* Sr2V3O8 (C2/m), (100) surface, ending in Sr over 4 O, from the bulk band edges: r2SCAN+U (remark: The ionisation energy lies outside the usual range, so it may be wrong) surface EA 0.52 eV
* antimonselite (Sb₂Se₃), (100) surface plane, outermost layer Se, subsurface Sb, from the bulk band edges: r2SCAN+rVV10 surface EA 4.20 eV [experiment: Sb2Se3 (Pnma): surface electron affinity 4.15 eV]
* In₂Se₅ (401̄) (C2/m, #12), outermost layer Se, subsurface Se and In, from the bulk band edges: r2SCAN+rVV10 surface EA 4.74 eV
* GaB₂P₃ (100) (Imm2, #44), 10.1 Å film: r2SCAN meta-GGA surface EA 4.77 eV
* C₄H₄CdN₄O₆ (001) (P2₁/c, #14), outermost layer O (out of CHO), subsurface O, N (out of HN), O (out of HO) and O, from the bulk band edges: HSE06 hybrid DFT surface EA 5.02 eV
* ZrCa₂O₄ (111) (Pbam, #55), outermost layer 2 O, subsurface CaO, from the bulk band edges: r2SCAN meta-GGA surface EA 0.93 eV
* ordered Hf₀.₅Zr₀.₅O₂ (114) (I4₁/a, #88), outermost layer a half layer of O, subsurface a half layer of O and HfZr, from the bulk band edges: HSE06 hybrid DFT surface EA 3.04 eV
* SrGeN₂ (001) (P2₁/c, #14), 10.5 Å film: r2SCAN meta-GGA surface EA 1.54 eV
* GaBi₃O₆ (010) (Cmc2₁, #36), outermost layer 2 O, subsurface O, from the bulk band edges: HSE06 hybrid DFT surface EA 3.04 eV
* Ba2InTaO6 (Fm-3m), (100) surface, ending in O over 2 Ba, from the bulk band edges: HSE06 hybrid DFT surface EA -1.01 eV
* AgGaTeSe (Cc), (010) surface, ending in AgTe over GaSe, from the bulk band edges: HSE06 hybrid DFT surface EA 4.33 eV
* antiferroelectric KCN (001), 5.3 Å film: r2SCAN meta-GGA surface EA 0.66 eV
* Ga2Al3P5 (R3m), (11-20) surface, 3.9 Å film: DFT (PBEsol) surface EA 3.86 eV
* CuCa₂F₈ (100) (C2/m, #12), 8.9 Å film: GAM surface EA 6.98 eV
* Na2Ga2GeSe6 (Fdd2), (100) surface, ending in Se over Ge, from the bulk band edges: r2SCAN+rVV10 surface EA 4.27 eV
* Cu2BeGeTe4 (I-4), (110) surface, ending in CuGeTe2 over CuBeTe2, from the bulk band edges: r2SCAN+rVV10 surface EA 4.92 eV
* ordered Sn₀.₅Ge₀.₅Te (100) (Pnma, #62), outermost layer 2 Te, subsurface Sn, from the bulk band edges: HSE06 hybrid DFT surface EA 4.13 eV
* Sr₄Sb₂O (100) (I4mm, #107), 4.9 Å film: SCAN+rVV10 surface EA 1.68 eV
* Hf₂N₂Se (010) (Immm, #71), 12.3 Å film: HSE06 hybrid DFT surface EA 2.66 eV
* FeSbSe (P21/c), (010) surface, 6.0 Å film: r2SCAN meta-GGA surface EA 4.64 eV
* alpha-As₂Te₃ (201), outermost layer Te, subsurface Te and As, from the bulk band edges: HSE06 hybrid DFT surface EA 4.27 eV
* Fe₂Ba₂LiN₃ (110) (C2/c, #15), outermost layer N, subsurface Fe, from the bulk band edges: HSE06 hybrid DFT surface EA 0.97 eV
* rutile-type NiF₂ (110), outermost layer F, subsurface Ni₂F₂, from the bulk band edges: HSE06 hybrid DFT surface EA 3.52 eV
* MnSeO3 (P21/c), (001) surface, ending in MnO over O, from the bulk band edges: HSE06 hybrid DFT surface EA 1.79 eV
* At (Cmce, #64), sheet, 3 layers: HSE06+D3 surface EA 4.68 eV
* Cu2SiSe3 (Imm2), (100) surface, 11.7 Å film: r2SCAN meta-GGA surface EA 4.73 eV
* V₂ZnSrO₇ (102̄) (P2₁/c, #14), outermost layer O, subsurface O and O, from the bulk band edges: r2SCAN meta-GGA surface EA 4.52 eV
* Ca₂GeB₂O₇ (201) (P4̄2₁m, #113), outermost layer O, subsurface O, O and B, from the bulk band edges: r2SCAN meta-GGA surface EA 1.51 eV
* TiSrN₂, (100) film, about 10 Å thick, with Ge for the outermost Ti: DFT (PBEsol) EA 3.18 eV
* GaPt₂Ti₂Sb (101) (I4̄2d, #122), outermost layer TiSb, subsurface Pt and TiGa, from the bulk band edges: r2SCAN meta-GGA surface EA 3.63 eV
* Ag₃NSeO₃ (112̄0) (R3c, #161), outermost layer Ag, subsurface O, from the bulk band edges: HSE06 hybrid DFT surface EA 4.18 eV
* InBa₃Cl₃F₆ (112̄0) (P6₃/m, #176), outermost layer Cl, subsurface BaCl and BaF₂, from the bulk band edges: r2SCAN meta-GGA surface EA 2.07 eV